We ran DFT (r2SCAN) on La2Mg6Sn3 in P-62m and found that its d_NN(Mg–Sn) is 2.81 angstrom and its d_NN(La–Sn) is 3.49 angstrom.